Computed values

rev-vdW-DF2 predicts that Mg1 Pb2 S3 in P3̄m1 has a unit-cell volume (Z = 1) of 140.4 Å³.